a-Al₀.₆₃La₀.₃₇O₁.₅ by r²SCAN (remark: a learned potential made the glass) => εs 15.106
a-Al₂O₃-SiO₂-B₂O₃-CaO (32.9 mol% Al₂O₃, 15.7 mol% CaO and 10 mol% B₂O₃, balance SiO₂) by r²SCAN (remark: a learned potential made the glass) => εs 6.597